DFT results

orthorhombic Co6RhRu in No. 25 by DFT (PBEsol) (remark: another spin order may be lower) -> magnetic moment 8.81 μB per formula unit
perovskite potassium trifluoronickelate by MS2 (remark: in its own antiferromagnetic order) -> magnetic moment per formula unit 0.00 μB
orthorhombic CuHfS3Tl in No. 63 by r2SCAN+rVV10 -> net magnetic moment 0.00 μB per formula unit
ThIr4Pt8 in I4/mmm by r2SCAN meta-GGA -> magnetic moment 0.00 μB per formula unit
cubic Ge3O12Sr3Y2 in No. 230 by HSE06 hybrid DFT -> total spin moment per formula unit 0.00 μB
GdAg6Ge4 in Amm2 by PBE+U -> magnetic moment 0.00 μB per formula unit
Rh2P in Fm-3m by r2SCAN meta-GGA -> magnetic moment per formula unit 0.00 μB
KLaSi in P63/mmc by r2SCAN meta-GGA -> net magnetic moment 0.00 μB/formula unit
MnPSiO in Pmc21 by r2SCAN meta-GGA (remark: other calculations of this phase find no net moment) -> magnetic moment 4.13 μB per formula unit
tetragonal CaCo4LiSi4 in No. 123 by r2SCAN meta-GGA -> total magnetic moment per formula unit 0.00 μB
VCo6Ge3Si3 in P6mm by PW91 (remark: another spin order may be lower) -> magnetic moment 0.71 μB per formula unit
Sr2Ho3Ir4Si10 in P4/mbm by r2SCAN meta-GGA (remark: 4f moments left out) -> magnetic moment 0.00 μB per formula unit
Li4FeAs2 in Immm by HSE06 hybrid DFT (remark: another spin order may be lower) -> magnetic moment 3.01 μB/formula unit
ZnMoF6 in I4/mmm by DFT (PBEsol) (remark: another spin order may be lower) -> total spin moment 2.0 μB/formula unit
alpha-molybdic anhydride by r2SCAN+D4 -> magnetic moment 0.00 μB per formula unit
MoCd7As16 in I222 by r2SCAN meta-GGA -> net magnetic moment 0.00 μB/formula unit